Task: estimate the r²SCAN result for ErFe4Al9Si6 (P42/nmc).
Answer: interband contribution to ε2 at 3 eV 26 and interband contribution to ε2 at 5 eV 16

Task: estimate the r²SCAN result for Sc2Au2Zn (P4/mbm).
Answer: interband contribution to ε2 at 0.5 eV 64, interband contribution to ε2 at 0.75 eV 35, interband contribution to ε2 at 1 eV 32, interband contribution to ε2 at 1.25 eV 29, interband contribution to ε2 at 1.5 eV 19 and interband contribution to ε2 at 2 eV 15

Task: estimate the r²SCAN result for La2Zn2Sn3 (Cmcm).
Answer: interband contribution to ε2 at 3 eV 18 and interband contribution to ε2 at 5 eV 6.7

Q: What does r²SCAN give for monoclinic Ca2 Ga2 Pd1 (C2/m)?
A: The interband contribution to ε2 at 3 eV is 5.7 and the interband contribution to ε2 at 5 eV is 5.1.

Task: estimate the r²SCAN result for rhombohedral Rh7 Si2 Sr3 (R-3m).
Answer: interband contribution to ε2 at 0.5 eV 76, interband contribution to ε2 at 0.75 eV 75, interband contribution to ε2 at 1 eV 55, interband contribution to ε2 at 1.25 eV 39, interband contribution to ε2 at 1.5 eV 28 and interband contribution to ε2 at 2 eV 17

Q: What does r²SCAN give for orthorhombic Cu1 Ga1 Rh1 Zn1 (Pmmm)?
A: The interband contribution to ε2 at 0.5 eV is 52, the interband contribution to ε2 at 0.75 eV is 32, the interband contribution to ε2 at 1 eV is 21, the interband contribution to ε2 at 1.25 eV is 14, the interband contribution to ε2 at 1.5 eV is 9.9 and the interband contribution to ε2 at 2 eV is 7.0.

Q: What does r²SCAN give for hexagonal Ca10 Pt7 Si3 (P6_3/mcm)?
A: The interband contribution to ε2 at 0.5 eV is 57, the interband contribution to ε2 at 0.75 eV is 35, the interband contribution to ε2 at 1 eV is 35, the interband contribution to ε2 at 1.25 eV is 35, the interband contribution to ε2 at 1.5 eV is 26 and the interband contribution to ε2 at 2 eV is 15.

Task: estimate the r²SCAN result for Sc4SnC2Bi (P-6m2).
Answer: interband contribution to ε2 at 0.5 eV 10, interband contribution to ε2 at 0.75 eV 31, interband contribution to ε2 at 1 eV 24, interband contribution to ε2 at 1.25 eV 23, interband contribution to ε2 at 1.5 eV 15 and interband contribution to ε2 at 2 eV 18

Task: estimate the r²SCAN result for orthorhombic Pd1 Sc6 Zn5 (Cmmm).
Answer: interband contribution to ε2 at 0.5 eV 49, interband contribution to ε2 at 0.75 eV 26, interband contribution to ε2 at 1 eV 14, interband contribution to ε2 at 1.25 eV 14, interband contribution to ε2 at 1.5 eV 17 and interband contribution to ε2 at 2 eV 14

Q: What does r²SCAN give for Ca6ZnIn (I4/mmm)?
A: The interband contribution to ε2 at 0.5 eV is 93, the interband contribution to ε2 at 0.75 eV is 42, the interband contribution to ε2 at 1 eV is 29, the interband contribution to ε2 at 1.25 eV is 21, the interband contribution to ε2 at 1.5 eV is 9.6 and the interband contribution to ε2 at 2 eV is 4.3.

Q: What does r²SCAN give for hexagonal Au2 Ir1 Zn3 Zr3 (P-62m)?
A: The interband contribution to ε2 at 3 eV is 16 and the interband contribution to ε2 at 5 eV is 8.9.

Task: estimate the r²SCAN result for orthorhombic Mg1 Rh1 Y1 (Pnma).
Answer: interband contribution to ε2 at 3 eV 13 and interband contribution to ε2 at 5 eV 4.7

Q: What does r²SCAN give for tetragonal Au14 Ga1 Mg1 (P4/mmm)?
A: The interband contribution to ε2 at 0.5 eV is 103, the interband contribution to ε2 at 0.75 eV is 39, the interband contribution to ε2 at 1 eV is 17, the interband contribution to ε2 at 1.25 eV is 9.8, the interband contribution to ε2 at 1.5 eV is 6.6 and the interband contribution to ε2 at 2 eV is 5.1.

Task: estimate the r²SCAN result for LaNi2Ge2 (P4/nmm).
Answer: interband contribution to ε2 at 0.5 eV 71, interband contribution to ε2 at 0.75 eV 36, interband contribution to ε2 at 1 eV 26, interband contribution to ε2 at 1.25 eV 19, interband contribution to ε2 at 1.5 eV 14 and interband contribution to ε2 at 2 eV 14

Task: estimate the r²SCAN result for ScFe4Ru (F-43m).
Answer: interband contribution to ε2 at 3 eV 17 and interband contribution to ε2 at 5 eV 9.4

Task: estimate the r²SCAN result for ScNbGe (P4/nmm).
Answer: interband contribution to ε2 at 0.5 eV 28, interband contribution to ε2 at 0.75 eV 19, interband contribution to ε2 at 1 eV 17, interband contribution to ε2 at 1.25 eV 21, interband contribution to ε2 at 1.5 eV 24 and interband contribution to ε2 at 2 eV 20